Compound, Space group, Functional, Result
GdZn12, I4/mmm, DFT (r2SCAN), max. atomic-sphere spin moment ms 7.14 μ_B
Fe4O4(AsO4)3, "P-43m, #215", r²SCAN+U, max. atomic-sphere spin moment ms 3.37 μ_B; energy change from the most favourable altermagnetic order to the most favourable competing order -135 meV per magnetic atom